Calculated properties

tetragonal NbO2 in I4_1/amd by DFT-PBEsol -> volume of the conventional unit cell 139.7 Å³, number of formula units Z 4, volume per atom 11.64 Å³
cubic CoSnF6 in Fm-3m by DFT-PBEsol -> unit cell volume 504.9 Å³, number of formula units Z 4
tetragonal AgAl in P4/mmm by EAM (force field) -> conventional cell volume (Z = 4) 133.8 Å³, volume per atom 16.73 Å³
tetragonal Pd5Ag in P4/mmm by DFT-r2SCAN -> volume of the conventional unit cell 91.66 Å³, number of atoms in the cell 6
enargite-type Cu3PS4 by DFT-r2SCAN -> volume of the conventional unit cell 274.2 Å³, number of formula units Z 2
CaAl4O7 in C2/c by PBE+D3 -> unit cell volume (48 atoms) 601.0 Å³, volume per atom 12.52 Å³
tetragonal KPd2P2 in P4/mmm by DFT-r2SCAN -> unit-cell volume (5 atoms) 106.2 Å³, volume per atom 21.24 Å³
AlInGaBSbAs3 in Pm by DFT-PBEsol -> unit cell volume 182.0 Å³, number of formula units Z 1
orthorhombic InAlN2 in Pmc2_1 by DFT (LDA) -> unit cell volume 99.92 Å³, number of formula units Z 2
orthorhombic Sn2S3Te in Pmn2_1 by rev-vdW-DF2 -> volume of the conventional unit cell 316.9 Å³, number of formula units Z 2
hexagonal PtTl in P6_3/mmc by DFT-r2SCAN -> unit cell volume 87.40 Å³, number of atoms in the cell 4
hexagonal Na2Hg2CTe in P-6m2 by MACE-MPA-0 (machine-learned potential) -> volume of the conventional unit cell 149.3 Å³, number of formula units Z 1, volume per atom 24.88 Å³
trigonal Cs2KYNb2O8 in P3m1 by DFT-PBEsol -> volume of the unit cell (14 atoms) 268.3 Å³
Ta2VCo2Mo in C2/m by r²SCAN+rVV10 -> unit-cell volume (Z = 2) 167.8 Å³, volume per atom 13.99 Å³
cubic TiRhPdCu in F-43m by DFT-r2SCAN -> unit cell volume 220.8 Å³, number of atoms in the cell 16
tetragonal W2B in I4/mcm by PET-OMat-S (machine-learned potential) -> unit-cell volume (Z = 4) 149.2 Å³